- BaBr5HgRb in C2/c, #15: r2SCAN+rVV10 hull distance 108 meV atom⁻¹, cohesive energy 2.97 eV per atom, mass density 4.21 g/cm3, ΔH_f (incl. SOC) -1.571 eV per atom
- CuAu8In2 in Immm: DFT-r2SCAN E_f -0.10 eV per atom
- Ta4FeP in P4/mcc: DFT-r2SCAN plasma frequency 1.77 eV, RMS Fermi velocity 2.16 ×10⁵ m/s, ρλ 38.8 ×10⁻¹⁶ Ω m², minimum plasma frequency 1.24 eV, plasma frequency along the direction where it is highest 2.52 eV, best-axis ρλ 22.5 ×10⁻¹⁶ Ω m²
- CdSiPSb in I212121: DFT-PBEsol lowest zone-center optical phonon frequency (negative if imaginary) 43.03 1/cm